Simulation summary

[r2SCAN] HoPd2Al3 (P6/mmm): density ρ = 7.35 g/cm^3, ΔE vs. competing phases = -29 meV per atom, total DOS at the Fermi energy = 0.37 per eV per atom
[r2SCAN] GaScO3 (Pcca, no. 54): density ρ = 4.659 g/cm^3, mean nearest-neighbour distance = 1.863 Å, lattice parameter a = 5.127 Å, cell parameter along the b axis = 4.934 Å, unit-cell edge length c = 9.168 Å, mean distance between the scandium site and the 4 closest atoms = 2.059 Å
[r2SCAN+rVV10] Sn2ZrO4 (P2_1/c, no. 14): density ρ = 6.27 g/cm^3, ΔE vs. competing phases = 43 meV per atom, atomization energy per atom = 5.90 eV/atom
[r2SCAN] In2Au (I4/mcm, no. 140): density ρ = 10.59 g/cm^3, mean nearest-neighbour distance = 2.933 Å, lattice parameter a = 6.798 Å, unit-cell edge length c = 5.787 Å, average distance from Au to its 10 nearest neighbors = 2.941 Å; vs experiment: In2Au (Fm-3m): density 10.3 g/cm³
[r2SCAN] amorphous Co60P25Zr15 (remark: a learned potential made the glass): density ρ = 7.50 g/cm^3
[r2SCAN] GaInLa3 (Fmmm, no. 69): density ρ = 6.58 g/cm^3
[r2SCAN+rVV10] AuPdGd2Se5 (P-1, no. 2): density ρ = 8.08 g/cm^3, ΔE vs. competing phases = 41 meV per atom, atomization energy per atom = 4.65 eV/atom
[PBEsol] RuW2Ta3 (Cmmm, no. 65): density ρ = 17.27 g/cm^3, mean nearest-neighbour distance = 2.751 Å, lattice parameter a = 4.511 Å, cell parameter along the b axis = 13.53 Å, unit-cell edge length c = 6.375 Å, mean distance between the ruthenium site and the 8 closest atoms = 2.758 Å